Simulation summary

r2SCAN predicts that Fe2IrPd in Pmmm has a ΔE_f of -0.15 eV/atom.

WC predicts that Sc3Zn4Si2 in P-62m has a ΔE_f of -0.67 eV/atom.

PBEsol gives BaLaFeTaO6 in Cm a ΔE_f of -2.79 eV/atom.

r2SCAN+rVV10 gives TaSn2S2Se4 in C2/m (remark: doubtful: it includes the strain energy of another functional's geometry) a ΔE_f of -0.62 eV/atom.

r2SCAN+rVV10 gives C14H10ClN3S2 in P21, monoclinic a ΔE_f of 0.07 eV/atom.

r2SCAN+rVV10 gives NaTl2InI4 in P2/m a ΔE_f of -0.82 eV/atom.

PBEsol+D3(BJ) predicts that ordered AuPTe0.5Se1.5 in P1, triclinic (remark: doubtful: it includes the strain energy of another functional's geometry) has a ΔE_f of 0.09 eV/atom.

r2SCAN gives YSc5Mg6 in Immm a ΔE_f of -0.04 eV/atom.